First-principles data

At the r2SCAN+U+rVV10 shifted to the HSE06 gap level, Br₆Cs₃Ti in C2/c shows a computed E_onset − Eg of 1.16 eV, a direct absorption onset at α = 10 μm⁻¹ of 4.41 eV, an absorption coefficient at 589 nm from direct transitions of 0.00 per μm and an ideal solar conversion efficiency of a 0.5 micron thick PV cell without phonon-assisted absorption of 1.1 %.
At the r2SCAN level, the (102) surface of Ta2O5 in Pmma (ending in half a plane of TaO over O) shows an outward shift δz of outer Ta atoms with respect to mid-slab of -0.12 Å and an outward shift δz of outer O atoms with respect to mid-slab of 0.51 Å.
According to r2SCAN, the (001) surface of Ca2TiO4 in Fddd (ending in 2 O over Ca2Ti) has an outward shift δz of outer O atoms with respect to mid-slab of -0.12 Å.
At the HSE06 level, LaMg₂Pt₂ in P4/mmm shows an electronic density of states near the Fermi level (within about 0.4 eV) of 0.424 states/eV per atom.
At the r2SCAN level, Cd₂O₈Sn₃ in C2/m shows a mh* along b of 1.4 m_e and an effective hole mass along a direction 2° from the a axis of 2.2 m_e.
At the r2SCAN+rVV10 level, BiInS₂ in P2 shows a main component Vzz of the EFG tensor at Bi of 85.5 ×10²¹ V/m², a Bi quadrupolar asymmetry parameter ηQ of 0.20, an absolute value of the nuclear quadrupole coupling constant of bismuth of 873 MHz and a highest Bi NQR frequency of 145 MHz.
At the r2SCAN+rVV10 level, BaLaNiS₃ in Cmcm shows a main component Vzz of the EFG tensor at Ba of 3.34 ×10²¹ V/m², a Ba quadrupolar asymmetry parameter ηQ of 0.71, an absolute value of the nuclear quadrupole coupling constant of barium of 19.0 MHz, a highest Ba NQR frequency of 10.3 MHz, a main component Vzz of the EFG tensor at La of 7.68 ×10²¹ V/m² and a La quadrupolar asymmetry parameter ηQ of 0.21.
At the r2SCAN+rVV10 level, Ge–As–Te–Se glass (13 at.% Ge, 8 at.% As, 72 at.% Te and 7 at.% Se) (remark: a learned potential made the glass) shows a density ρ of 5.380 g/cc, an E of 18.204 GPa, a CN_avg of 2.430, an average nearest-neighbor bond length of 2.682 Å and a ΔEf of 0.071 eV/atom.
At the r2SCAN+D3(BJ) level, AgS₂ in Fmmm shows an atomic volume of 20.6 Å3/atom.
At the HSE06 level, Gd2YH3O3 in Imm2 shows a computed band gap of 4.71 eV.
According to r2SCAN+rVV10, NaBiZnCl6 in P-31c has a mean net atomic charge of Na from Bader analysis of 0.89 e, a mean net atomic charge of Bi from Bader analysis of 1.77 e, a mean net atomic charge of Zn from Bader analysis of 1.24 e and a mean net atomic charge of Cl from Bader analysis of -0.65 e.
At the r2SCAN level, Mg₃NiRh₂Sn₃ in P6̄2m shows a N_3d(EF) of Ni in states/(eV·Ni atom) of 0.40, a N_4d(EF) of Rh in states/(eV·Rh atom) of 0.50, a N_5s(EF) of Sn in states/(eV·Sn atom) of 0.070 and a N_5p(EF) of Sn in states/(eV·Sn atom) of 0.36.
According to r2SCAN + SOC, Ag3Br5 in P-1 has a r²SCAN energy gap with spin-orbit interaction of 0.76 eV.
According to r2SCAN with HSE06 band edges, a Na-for-Ag substitution (Na_Ag) in monoclinic silver carbonate (μi fixed by the host's decomposition phases) has a formation energy for EF in the middle of the band gap of 0.34 eV.
At the r2SCAN level, IrPt₂Sn₃Y₃ in P6̄2m shows an incompressibility of 123 GPa.
At the r2SCAN level, ClCs₃F₅Rh in Cm shows a computed band gap of 2.43 eV.
At the r2SCAN level, S₄SiSr₂ in Pnma shows a Si 3p electron count per atom (filled states) of 2.2, a S 3p electron count per atom (filled states) of 5.1 and a centroid of the occupied S 3p PDOS (E_VBM = 0) of -1.94 eV.
According to r2SCAN, the (010) surface of sodium trithiophosphate (Na₃POS₃) in Cmc2₁ (top layer Na₂S, then NaS₂, from the bulk band edges) has a surface ionization potential of 5.38 eV.
According to r2SCAN+rVV10, amorphous Si87B13 oxynitride with 31% N (remark: a learned potential made the glass; the cells have voids) has an average Born dynamical charge of boron of 1.98 e, an average Born dynamical charge of nitrogen of -2.01 e, an average Born dynamical charge of oxygen of -1.73 e and an average Born dynamical charge of silicon of 3.19 e.
According to r2SCAN, GeLi₂O₆Te in R3 has an incompressibility of 92 GPa.
At the r2SCAN level, Ga₂LaPdPt₂ in Cmmm shows a La 5d electron count per atom (filled states) of 2.0, a DOS-weighted average of E − EF over occupied La 5d states of -3.13 eV, a La 4f electron count per atom (filled states) of 0.2, a DOS-weighted average of E − EF over occupied La 4f states of -2.39 eV, a Pd 4d electron count per atom (filled states) of 9.2 and a DOS-weighted average of E − EF over occupied Pd 4d states of -3.71 eV.
According to r2SCAN, Fe₄GaMn in P1̄ has an incompressibility of 135 GPa.
At the r2SCAN level, the 119Sn Mössbauer effect in CoRh₂Sn in I4/mmm shows a δ(Sn) relative to CaSnO₃ or SnO₂ of 1.31 mm/s, a quadrupole splitting (QS) at the Sn site of 0.13 mm/s, a main component Vzz of the EFG tensor at Sn of -1.62 ×10²¹ V/m² and a Sn quadrupolar asymmetry parameter ηQ of 0.00.
According to r2SCAN, Zr5Ru6In in Immm has an interband ε2 averaged over 800–2500 nm of 26.